DFT results

Calculations on Ti3Te2Se (space group R32, rhombohedral) with r²SCAN+SOC yield a cell volume (hexagonal axes) of 358.5 Å³ and a number of atoms in the cell of 18.
Calculations on AlIn2ScO6 (space group R3, rhombohedral) with GGA-PBEsol yield a unit cell volume (hexagonal axes) of 338.5 Å³, a number of atoms in the cell of 30 and a volume per atom of 11.28 Å³.
With PET-OMat-S (machine-learned potential), we obtain for CdHg3Se2Te2 (space group Cmm2) a volume of the unit cell of 538.5 Å³ and a number of atoms in the cell of 16.
With RPBE, we obtain for cubic perovskite calcium hafnium oxide (space group Pm-3m, cubic) a volume of the unit cell (5 atoms) of 70.82 Å³.
With GGA-PBE, we obtain for ZnCu2Ga (space group P4/mmm, tetragonal) a cell volume V (Z = 1) of 53.59 Å³.
Calculations on InMg31Ge16 (space group I-43m, cubic) with B3LYP yield a volume of the conventional unit cell (96 atoms) of 2124 Å³.
Calculations on zinc-blende gallium(III) arsenide with GFN1-xTB (tight binding) yield a volume of the conventional unit cell (Z = 4) of 192.8 Å³.
With GGA-PBE, we obtain for ordered Sn0.5Ge0.5Sb2Se4 (space group P1, triclinic) a unit-cell volume of 421.4 Å³ and a number of atoms in the cell of 14.
With GGA-PBE, we obtain for InCu4Y (space group F-43m, cubic) a unit-cell volume (24 atoms) of 381.8 Å³.
With GGA-PBEsol, we obtain for HgMg5Se3Te3 (space group P3m1, trigonal) a cell volume (Z = 1) of 360.4 Å³ and a volume per atom of 30.03 Å³.
Calculations on CsCuTiN2 (space group P-4m2) with PET-MAD-S 1.6 (machine-learned potential) yield a conventional cell volume of 89.25 Å³ and a number of atoms in the cell of 5.
With r²SCAN+D4, we obtain for PBrCl2 (space group P-1, triclinic) a unit-cell volume (Z = 2) of 238.5 Å³.